Task: estimate the r²SCAN result for Lu2Ti2O5Se2 [I4/mmm].
Answer: electron DOS effective mass 2.1 m_e, N<sub>c</sub> at 300 K 7.5e+19 per cm³, energy offset of the second conduction band from the first 0.02 eV, effective mass of a hole (m*<sub>h</sub>) 0.76 m_e, density of states effective mass of holes 2.7 m_e and 300 K effective density of valence-band states N<sub>V</sub> 1.1e+20 per cm³

Task: estimate the r²SCAN result for BaAlF<sub>5</sub> (barium pentafluoroaluminate) [C2/c, monoclinic].
Answer: electron DOS effective mass 0.91 m_e, N<sub>c</sub> at 300 K 2.2e+19 per cm³, energy offset of the second conduction band from the first 0.77 eV, effective mass of a hole (m*<sub>h</sub>) 8.5 m_e, density of states effective mass of holes 11 m_e and 300 K effective density of valence-band states N<sub>V</sub> 9e+20 per cm³

Task: estimate the r2SCAN+rVV10 result for C13H13ClN2O [P-1].
Answer: electron DOS effective mass 4.3 m_e, N<sub>c</sub> at 300 K 2.2e+20 per cm³, energy offset of the second conduction band from the first 0.31 eV, effective mass of a hole (m*<sub>h</sub>) 4.9 m_e, density of states effective mass of holes 4.6 m_e and 300 K effective density of valence-band states N<sub>V</sub> 2.4e+20 per cm³

Q: What does r²SCAN give for monoclinic ordered Rb0.5Na0.5SbO2 [C2]?
A: The electron DOS effective mass is 1.1 m_e, the N<sub>c</sub> at 300 K is 3.1e+19 per cm³, the energy offset of the second conduction band from the first is 1.33 eV, the effective mass of a hole (m*<sub>h</sub>) is 3.2 m_e, the density of states effective mass of holes is 6.1 m_e and the 300 K effective density of valence-band states N<sub>V</sub> is 3.8e+20 per cm³.

Task: estimate the r2SCAN+rVV10 result for C<sub>12</sub>H<sub>11</sub>IN<sub>2</sub>O [P-1, triclinic].
Answer: electron DOS effective mass 6.8 m_e, N<sub>c</sub> at 300 K 4.4e+20 per cm³, energy offset of the second conduction band from the first 0.09 eV, effective mass of a hole (m*<sub>h</sub>) 6.1 m_e, density of states effective mass of holes 5.0 m_e and 300 K effective density of valence-band states N<sub>V</sub> 2.8e+20 per cm³

Q: What does r2SCAN+rVV10 give for CsScSnCl6 [P312]?
A: The electron DOS effective mass is 31 m_e, the N<sub>c</sub> at 300 K is 4.4e+21 per cm³, the energy offset of the second conduction band from the first is 0.00 eV, the effective mass of a hole (m*<sub>h</sub>) is 17 m_e, the density of states effective mass of holes is 14 m_e and the 300 K effective density of valence-band states N<sub>V</sub> is 1.3e+21 per cm³.

Q: What does r²SCAN give for BaPtTeO<sub>6</sub> [P312, trigonal]?
A: The electron DOS effective mass is 3.4 m_e, the N<sub>c</sub> at 300 K is 1.5e+20 per cm³, the energy offset of the second conduction band from the first is 0.58 eV, the effective mass of a hole (m*<sub>h</sub>) is 7.2 m_e, the density of states effective mass of holes is 11 m_e and the 300 K effective density of valence-band states N<sub>V</sub> is 9.7e+20 per cm³.

Q: What does r²SCAN give for FrPuO<sub>4</sub> [P4/mmm, tetragonal]?
A: The electron DOS effective mass is 3.8 m_e, the N<sub>c</sub> at 300 K is 1.8e+20 per cm³, the energy distance to the next-lowest conduction band with the same spin orientation is 0.14 eV, the effective mass of a hole (m*<sub>h</sub>) is 2.7 m_e, the density of states effective mass of holes is 2.8 m_e and the 300 K effective density of valence-band states N<sub>V</sub> is 1.2e+20 per cm³.

Q: What does r²SCAN give for AsO<sub>2</sub> (arsenic dioxide) [C2/c, monoclinic]?
A: The electron DOS effective mass is 1.7 m_e, the N<sub>c</sub> at 300 K is 5.4e+19 per cm³, the energy offset of the second conduction band from the first is 1.93 eV, the effective mass of a hole (m*<sub>h</sub>) is 2.1 m_e, the density of states effective mass of holes is 3.2 m_e and the 300 K effective density of valence-band states N<sub>V</sub> is 1.4e+20 per cm³.

Q: What does r2SCAN+rVV10 give for Ca<sub>3</sub>TeSe<sub>2</sub> [P-3m1, trigonal]?
A: The electron DOS effective mass is 1.0 m_e, the N<sub>c</sub> at 300 K is 2.5e+19 per cm³, the energy offset of the second conduction band from the first is 1.51 eV, the effective mass of a hole (m*<sub>h</sub>) is 0.74 m_e, the density of states effective mass of holes is 1.2 m_e and the 300 K effective density of valence-band states N<sub>V</sub> is 3.4e+19 per cm³.

Q: What does r²SCAN give for Lu(CO3)(OH) [P212121]?
A: The electron DOS effective mass is 7.5 m_e, the N<sub>c</sub> at 300 K is 5.2e+20 per cm³, the energy offset of the second conduction band from the first is 0.00 eV, the effective mass of a hole (m*<sub>h</sub>) is 4.1 m_e, the density of states effective mass of holes is 8.4 m_e and the 300 K effective density of valence-band states N<sub>V</sub> is 6.1e+20 per cm³.

Q: What does r²SCAN give for Li<sub>2</sub>HgCdF<sub>6</sub> [Cm, monoclinic]?
A: The electron DOS effective mass is 0.51 m_e, the N<sub>c</sub> at 300 K is 9.1e+18 per cm³, the energy offset of the second conduction band from the first is 3.56 eV, the effective mass of a hole (m*<sub>h</sub>) is 6.6 m_e, the density of states effective mass of holes is 16 m_e and the 300 K effective density of valence-band states N<sub>V</sub> is 1.6e+21 per cm³.